DFT results

PET-OMAD-S (machine-learned potential) run on Hf3NbB8 (P6/mmm) finished: elastic Debye temperature = 685.8 K
DFT (PBEsol) run on NbRuRhAl (P4mm) finished: elastic Debye temperature = 432.0 K
DFT (PBEsol) run on LiAg (R-3m) finished: elastic Debye temperature = 193.6 K
DFT (PBE) run on Ag (Fm-3m) finished: elastic Debye temperature = 213.4 K [measured: Debye temperature 226 K (from elastic constants, T to 0 K)]
r2SCAN meta-GGA run on fcc calcium metal finished: elastic Debye temperature = 228.1 K [measured: Debye temperature 230 K (fcc)]
DFT (PBEsol) run on K4I3F (Pm-3m) finished: elastic Debye temperature = 150.0 K
DFT (PBE) run on CuRu3 (P4/mmm) finished: elastic Debye temperature = 457.4 K
DFT (PBEsol) run on HfNbSi2 (R-3m) finished: elastic Debye temperature = 349.6 K
DFT (PBEsol) run on CuAl3 (R-3m) finished: elastic Debye temperature = 421.2 K
DFT-LDA run on fcc gold finished: elastic Debye temperature = 165.2 K [measured: Debye temperature 170 K (approximate)]
DFT (PBEsol) run on ZrMoC2 (P-6m2) finished: elastic Debye temperature = 643.5 K
DFT (PBEsol) run on HfMoN2 (P-6m2) finished: elastic Debye temperature = 507.3 K
r2SCAN meta-GGA run on AgCuGa (P3m1) finished: elastic Debye temperature = 229.7 K
EAM (force field) run on FeCuNi2 (P2/m) finished: elastic Debye temperature = 404.1 K
r2SCAN meta-GGA run on AgCuAl (F-43m) finished: elastic Debye temperature = 155.9 K
DFT (PBEsol) run on Ir3Ni (P-6m2) finished: elastic Debye temperature = 368.1 K
DFT (PBEsol) run on hexagonal close-packed rhenium finished: elastic Debye temperature = 406.6 K [measured: Debye temperature 430 K (low-temperature value)]
r2SCAN meta-GGA run on NbHfCN (P4/mmm) finished: elastic Debye temperature = 611.3 K
r2SCAN meta-GGA run on Zr2CB (P-3m1) finished: elastic Debye temperature = 580.9 K
r2SCAN meta-GGA run on RuIrAgCu (P3m1) finished: elastic Debye temperature = 338.9 K
r2SCAN meta-GGA run on B1 scandium monoselenide finished: elastic Debye temperature = 361.9 K
DFT-LDA run on LaCu2 (P6/mmm) finished: elastic Debye temperature = 205.0 K
DFT (PBEsol) run on rutile GeO2 (P42/mnm) finished: elastic Debye temperature = 729.7 K [measured: Debye temperature 870 K (tetragonal)]
DFT (PBEsol) run on CdZn2SeTe2 (I-4m2) finished: elastic Debye temperature = 208.6 K
DFT (PBEsol) run on TiWC (P3m1) finished: elastic Debye temperature = 485.7 K
DFT (PBEsol) run on NbVN2 (P-6m2) finished: elastic Debye temperature = 873.7 K
DFT (PBEsol) run on RbLuS2 (R-3m) finished: elastic Debye temperature = 271.1 K
DFT (PBEsol) run on fcc aluminium finished: elastic Debye temperature = 469.8 K [measured: Debye temperature 390 K (fcc, calorimetric)]
DFT (PBEsol) run on BeZnS2 (P-4m2) finished: elastic Debye temperature = 476.5 K
MACE-MPA-0 (machine-learned potential) run on ordered Na0.5Li0.5Ta0.25Nb0.75O3 (R3) finished: elastic Debye temperature = 450.4 K
PET-OMat-S (machine-learned potential) run on InGaBAs3 (Imm2) finished: elastic Debye temperature = 318.9 K
r2SCAN meta-GGA run on Mo2CSi (P-6m2) finished: elastic Debye temperature = 638.2 K